Computed values

* H$_2$O$_2$ in P4$_1$2$_1$2: r²SCAN+D4 cell volume (16 atoms) 119.0 Å³
* PbGeSi$_2$O$_8$ in P3m1: PBEsol cell volume 250.3 Å³, number of atoms in the cell 12
* O3-NaCrO$_2$ in R$\bar{3}$m: PBEsol (remark: not the ground state) cell volume (hexagonal axes) 121.8 Å³, number of atoms in the cell 12
* K2InBiI6 in R3, rhombohedral: PET-OMAD-S (machine-learned potential) cell volume (hexagonal axes, Z = 3) 1353 Å³
* Bi2OsO6 in C2/c: r2SCAN cell volume (36 atoms) 469.4 Å³, volume per atom 13.04 Å³
* Bi$_2$CuO$_4$ in I4/mmm: r2SCAN cell volume (14 atoms) 191.9 Å³
* Hg3Ga3SbAs2Te3 in Cm: r2SCAN cell volume 710.1 Å³, number of formula units Z 2, volume per atom 29.59 Å³
* CaRhPd$_2$Ga$_4$ in R$\bar{3}$m: r2SCAN cell volume (hexagonal axes, Z = 3) 420.0 Å³, volume per atom 17.50 Å³
* SnHf$_2$SiO$_8$ in Immm: SevenNet-l3i5 (machine-learned potential) cell volume (24 atoms) 275.1 Å³, volume per atom 11.46 Å³
* Sn5S2Se3 in I4/mmm: r2SCAN cell volume (20 atoms) 523.8 Å³
* Sc$_4$O$_4$S$_3$ in Amm2: r2SCAN cell volume (Z = 2) 311.3 Å³, volume per atom 14.15 Å³
* HfSeH$_2$ in R3m: r²SCAN+SOC cell volume (hexagonal axes, Z = 3) 143.2 Å³, volume per atom 11.93 Å³